First-principles data

## MnWCoNi [Fmmm], +0.75% isotropic strain within the (001) plane
DFT (LDA) results
maximum distance from W to its first-shell neighbors: 2.737 angstrom
strain component in the direction normal to (001): -0.520 %